First-principles data

Crystal & Space group & Functional & Absorption of a small sphere in water (400 to 700 nm) [μm²/μm³] & Absorption of a small sphere in water (700 to 1350 nm) [μm²/μm³] \\
\hline
Sr2RhAuC & P4/mmm & r²SCAN & 27 & 6.7 \\
CaAg3Zn & I4mm & r²SCAN & 32 & 2.9 \\